First-principles data

Within DFT (r2SCAN), monoclinic Al$_{2}$Ga$_{2}$GeO$_{8}$ [C2/m] is found to have a vibrational entropy (50 K) of 5 J/(mol K), a vibrational entropy (100 K) of 31 J/(mol K), a vibrational entropy (200 K) of 109 J/(mol K), a vibrational entropy (298 K) of 186 J/(mol K), a vibrational entropy (600 K) of 368 J/(mol K) and a vibrational entropy (1000 K) of 523 J/(mol K).
Within r2SCAN+rVV10, tetragonal AlGaBaS$_{4}$ [P4/nbm] is found to have a vibrational entropy (50 K) of 23.8 J/(mol K), a vibrational entropy (100 K) of 68.6 J/(mol K), a vibrational entropy (200 K) of 147.7 J/(mol K), a vibrational entropy (298 K) of 205.8 J/(mol K), a vibrational entropy (600 K) of 319.9 J/(mol K) and a vibrational entropy (1000 K) of 407.4 J/(mol K).
Within r2SCAN+rVV10, Zr2Se3S [Pmn21] is found to have a vibrational entropy (50 K) of 22.8 J/(mol K), a vibrational entropy (100 K) of 70.8 J/(mol K), a vibrational entropy (200 K) of 151.2 J/(mol K), a vibrational entropy (298 K) of 205.8 J/(mol K), a vibrational entropy (600 K) of 306.6 J/(mol K) and a vibrational entropy (1000 K) of 382.2 J/(mol K).
Zr3Pd3Sb4 [I-43d] was studied in DFT (r2SCAN), where its vibrational entropy (50 K) equals 45 J/(mol K), its vibrational entropy (100 K) equals 142 J/(mol K), its vibrational entropy (200 K) equals 288 J/(mol K), its vibrational entropy (298 K) equals 381 J/(mol K), its vibrational entropy (600 K) equals 552 J/(mol K) and its vibrational entropy (1000 K) equals 679 J/(mol K).